First-principles data

## ScAlF6 (Fm-3m)
r2SCAN results
electron DOS mass mde: 31 m0
effective density of states in the conduction band at 300 K: 4.4e+21 per cm³
energy separation between the two lowest conduction bands: 0.00 eV
hole eff. mass: 3.6 m0
hole DOS effective mass: 17 m0
valence-band effective DOS at 300 K: 1.7e+21 per cm³

## CsK2CoO2 (I4/mmm)
r2SCAN results
electron DOS mass mde: 3.3 m0
effective density of states in the conduction band at 300 K: 1.5e+20 per cm³
gap to the next-higher conduction band in the same spin channel: 0.00 eV
hole eff. mass: 8.5 m0
hole DOS effective mass: 15 m0
valence-band effective DOS at 300 K: 1.4e+21 per cm³